First-principles data

Crystal; Symmetry; Functional; Longitudinal speed of sound in a polycrystal [km/s]; Transverse speed of sound in a polycrystal [km/s]; Elastic Debye temperature [K]; measured
Pd; -; SevenNet-0 (machine-learned potential); 4.423; 1.974; 266.1; longitudinal speed of sound = 4540 m/s (fcc, 293 K), transverse speed of sound = 1.9 km/s (fcc), Debye temperature = 270 K (resistivity, high-temperature value, from about a third of theta to theta)
rock-salt CaSe; Fm-3m; PBEsol; 5.022; 2.984; 335.3; -